Calculated properties

Compound & Symmetry & Method & Remark & Result \\
\hline
spinel MnRh$_2$O$_4$ & - & r2SCAN+U & - & mean Mn spin magnetic moment including the spin polarization it induces 5 μB \\
BaGd$_2$CoO$_5$ & Immm & r2SCAN+U & - & mean Gd spin magnetic moment including the spin polarization it induces 7 μB; mean Co spin magnetic moment including the spin polarization it induces 3 μB \\
BiMnIn$_2$S$_6$ & P2$_1$/m & DFT-r2SCAN & - & mean Mn spin magnetic moment including the spin polarization it induces 3.78 μB \\
Tl$_2$Mn(H$_2$P$_2$O$_7$)$_2$·2H$_2$O & P$\bar{1}$ & r2SCAN+U & - & mean Mn spin magnetic moment including the spin polarization it induces 5 μB \\
TbCoGe & Pnma & DFT-r2SCAN & - & mean Co spin magnetic moment including the spin polarization it induces 1.16 μB \\
NbCo$_2$Ir & P4/mmm & DFT-r2SCAN & - & mean Co spin magnetic moment including the spin polarization it induces 0.80 μB \\
EuAg5 & P6/mmm & r2SCAN+U & - & mean Eu spin magnetic moment including the spin polarization it induces 7.31 μB \\
Ba2RuO3 & Immm & DFT-r2SCAN & With all its spins parallel, the crystal lies 26 meV per spin above this order in r2SCAN, which is far less than in the model. So its spins don't follow the model, and none of these values can be relied on & mean Ru spin magnetic moment including the spin polarization it induces 1.59 μB \\
InAlCrF6 & C2 & r2SCAN+U & - & mean Cr spin magnetic moment including the spin polarization it induces 4 μB \\
Rb$_2$TcBr$_5$Cl & I4mm & r2SCAN+rVV10 & - & mean Tc spin magnetic moment including the spin polarization it induces 3 μB \\
Cr2IrC & P63/mmc & DFT-r2SCAN & - & mean Cr spin magnetic moment including the spin polarization it induces 1.52 μB \\
Sr2CrSbO6 & C2/m & r2SCAN+U & - & mean Cr spin magnetic moment including the spin polarization it induces 3 μB \\
Li$_2$MnHf$_2$Se$_6$ & C2/m & DFT-r2SCAN & - & mean Mn spin magnetic moment including the spin polarization it induces 5 μB \\
Ba2CuOsO6 & I4/mmm & DFT-r2SCAN & - & mean Cu spin magnetic moment including the spin polarization it induces 0.84 μB; mean Os spin magnetic moment including the spin polarization it induces 1.77 μB \\
Ca2PdNbO6 & P21/m & DFT-r2SCAN & - & mean Pd spin magnetic moment including the spin polarization it induces 0.86 μB \\
Ra$_2$CeIrO$_6$ & Fm$\bar{3}$m & DFT-r2SCAN & - & mean Ir spin magnetic moment including the spin polarization it induces 0.99 μB \\
Ti$_2$NiAl$_3$ & P6$_3$/mmc & DFT-r2SCAN & - & mean Ti spin magnetic moment including the spin polarization it induces 1.27 μB \\
SrVTeO₆ & P312, trigonal & DFT-r2SCAN & - & mean V spin magnetic moment including the spin polarization it induces 1 μB \\
Ba$_2$NiTe$_4$O$_{10}$Cl$_2$ & P$\bar{1}$ & r2SCAN+U & - & mean Ni spin magnetic moment including the spin polarization it induces 2 μB \\
LaFe$_2$Al$_2$B & P4/mmm & DFT-r2SCAN & - & mean Fe spin magnetic moment including the spin polarization it induces 1.79 μB \\
LaFeZnAl$_2$ & P4/mmm & DFT-r2SCAN & - & mean Fe spin magnetic moment including the spin polarization it induces 1.45 μB \\
CdCoP$_2$O$_7$ & P1 & r2SCAN+U & - & mean Co spin magnetic moment including the spin polarization it induces 3 μB \\
K$_2$Co(SeO$_3$)$_2$ & C2/m & r2SCAN+U & - & mean Co spin magnetic moment including the spin polarization it induces 3 μB \\
infinite-layer NdNiO$_2$ & - & DFT-r2SCAN & - & mean Ni spin magnetic moment including the spin polarization it induces 0.97 μB \\
TiCoIrSn & F-43m & DFT-r2SCAN & - & mean Co spin magnetic moment including the spin polarization it induces 2 μB \\
RbBiMnCl6 & P-31c & r2SCAN+U+rVV10 & - & mean Mn spin magnetic moment including the spin polarization it induces 5 μB \\
BaZnIrO$_5$ & C2/c & DFT-r2SCAN & With all its spins parallel, the crystal lies 55 meV per spin above this order in r2SCAN, which is far more than in the model. So its spins don't follow the model, and none of these values can be relied on & mean Ir spin magnetic moment including the spin polarization it induces 2.69 μB \\
LiMnF$_5$ & Pmmn & r2SCAN+U & - & mean Mn spin magnetic moment including the spin polarization it induces 3 μB \\
Li$_3$Mn$_2$PaSe$_6$ & C2/m & DFT-r2SCAN & - & mean Mn spin magnetic moment including the spin polarization it induces 5 μB \\
EuLu$_2$O$_4$ & Pnma & r2SCAN+U & - & mean Eu spin magnetic moment including the spin polarization it induces 6.99 μB \\
TiVF$_6$ & R$\bar{3}$ & r2SCAN+U & - & mean V spin magnetic moment including the spin polarization it induces 3 μB \\
Sr3YFeO6 & R-3c & r2SCAN+U & - & mean Fe spin magnetic moment including the spin polarization it induces 5 μB \\